{"formula": "Hg2SSe", "sg": "R-3m, No. 166", "xc": "PET-OMat-S (machine-learned potential)", "cell volume (hexagonal axes) [Å³]": 277.1, "number of atoms in the cell": 12}
{"formula": "YMnGe", "sg": "Pnma", "xc": "r2SCAN", "cell volume [Å³]": 240.2, "number of atoms in the cell": 12}
{"formula": "Mn2OsPdSb2", "sg": "P-4m2, No. 115", "xc": "PBE", "cell volume (Z = 1) [Å³]": 116.2}
{"formula": "Zr2Ti5N8", "sg": "C2/m, No. 12", "xc": "r2SCAN", "cell volume (Z = 2) [Å³]": 321.3, "volume per atom [Å³]": 10.71}